Calculated properties

With r2SCAN+U, we obtain for BaCr(AsO4)2 (C2/m) a bulk elastic modulus of 65 GPa.

Calculations on a K_{Ba} center in BaLa2ZnS5 (I4/mcm) with HSE06 hybrid DFT yield a transition level ε(+1/-1) measured from the VBM of 0.44 eV and a transition level ε(+1/-1) measured down from the CBM of 1.89 eV.

Calculations on Rb3MoF7 (Cm) with r2SCAN+U yield a Mo-site Vzz of -12.1 ×10²¹ V/m², a ηQ(Mo) of 0.04, an unsigned quadrupole coupling constant (QCC) of Mo of 6.42 MHz and a frequency of the uppermost Mo NQR line of 1.93 MHz.

With r2SCAN+U+rVV10, we obtain for Rb6Mn3Br14 (P3) a magnetization of 0.18 T and a Fermi-level spin polarization of 100 %.